DFT results

Li<sub>2</sub>In (Cmcm, orthorhombic) was studied in r²SCAN, where its cell volume V equals 222.8 Å³ and its number of formula units Z equals 4.
Within r²SCAN, Ce<sub>2</sub>FeCo<sub>3</sub>P<sub>4</sub> (C222, orthorhombic) (remark: doubtful) is found to have a volume of the unit cell of 290.9 Å³ and a number of atoms in the cell of 20.
Within PET-OMat-S (machine-learned potential), Hf<sub>2</sub>Si (P6<sub>3</sub>/mmc, hexagonal) is found to have a volume of the conventional unit cell (6 atoms) of 111.2 Å³.
Within r²SCAN, CsIO<sub>4</sub> (P4/nbm, tetragonal) is found to have a conventional cell volume (Z = 2) of 269.3 Å³.
Within r²SCAN, W<sub>2</sub>MoN<sub>5</sub> (Cm, monoclinic) is found to have a unit cell volume (96 atoms) of 992.6 Å³.
Mn<sub>6</sub>CuAl (P4/mmm, tetragonal) was studied in GGA-PBEsol (remark: doubtful), where its unit-cell volume (8 atoms) equals 91.01 Å³.
Within vdW-DF-cx, Ca<sub>3</sub>MgS<sub>2</sub>O<sub>2</sub> (Cmmm, orthorhombic) is found to have a unit-cell volume (16 atoms) of 285.2 Å³.
Fr<sub>2</sub>KSb (P4/nmm, tetragonal) was studied in r2SCAN+rVV10, where its unit cell volume equals 361.3 Å³ and its number of atoms in the cell equals 8.
Within r²SCAN, SrCoZn<sub>2</sub>Ga (P4/mmm, tetragonal) is found to have a volume of the conventional unit cell (Z = 1) of 98.95 Å³.
Hf<sub>3</sub>Ni<sub>12</sub>Ga (P4/mmm, tetragonal) was studied in r²SCAN, where its unit-cell volume (16 atoms) equals 195.2 Å³ and its volume per atom equals 12.20 Å³.
Within PET-OMAD-S (machine-learned potential), InSn<sub>7</sub> (I-42m, tetragonal) is found to have a cell volume V of 426.7 Å³ and a number of atoms in the cell of 16.
IrCuAl2 (Cmme) was studied in r2SCAN+SOC, where its unit cell volume equals 212.5 Å³ and its number of formula units Z equals 4.
Within SCAN+rVV10, ordered AlP<sub>0.5</sub>Sb<sub>0.5</sub> (Cm, monoclinic) is found to have a conventional cell volume of 390.1 Å³, a number of atoms in the cell of 16 and a volume per atom of 24.38 Å³.
Hg<sub>5</sub>SeTe<sub>4</sub> (Cm, monoclinic) was studied in Stillinger-Weber (force field), where its unit cell volume equals 650.4 Å³ and its number of formula units Z equals 2.
Within GFN1-xTB (tight binding), ordered Ga<sub>0.75</sub>Al<sub>0.25</sub>As<sub>0.75</sub>Sb<sub>0.25</sub> (R3m, rhombohedral) is found to have a unit-cell volume (hexagonal axes) of 590.0 Å³ and a number of atoms in the cell of 24.
D019 Ni<sub>3</sub>In was studied in HSE (remark: doubtful), where its unit cell volume (Z = 2) equals 105.1 Å³.